ScBaP (P4/nmm, tetragonal); r²SCAN; electronic DOS in a window of about ±0.2 eV centered on the Fermi energy: 0.817 states/eV per atom
PbGe<sub>2</sub>Si<sub>2</sub> (R3m, rhombohedral), in the unit cell of SnGe<sub>2</sub>Si<sub>2</sub>; r2SCAN+rVV10; electronic DOS in a window of about ±0.2 eV centered on the Fermi energy: 0.054 states/eV per atom
RhNiCo<sub>2</sub>W<sub>2</sub> (C2, monoclinic), biaxial ε<sub>∥</sub> = -1.6%, (001) plane; HSE; electronic DOS in a window of about ±0.2 eV centered on the Fermi energy: 0.534 states/eV per atom; total energy per atom referenced to zero strain: 12.18 meV atom⁻¹; mean in-plane stress σ<sub>∥</sub> (positive = tensile): -10.10 GPa
L21 AlCu<sub>2</sub>Ti, biaxial ε<sub>∥</sub> = -2.4%, (111) plane; GGA-PBEsol; electronic DOS in a window of about ±0.2 eV centered on the Fermi energy: 0.413 states/eV per atom; average band velocity magnitude at E<sub>F</sub>: 5.057 10⁵ m/s; total energy per atom referenced to zero strain: 17.41 meV atom⁻¹; mean in-plane stress σ<sub>∥</sub> (positive = tensile): -8.602 GPa